According to HSE06 with spin-orbit coupling, cuprous iodide-V has an excess of the least direct gap over the band gap by HSE06 with spin-orbit coupling of 0.00 eV and a narrowing of HSE06's band gap by spin-orbit coupling of 0.28 eV.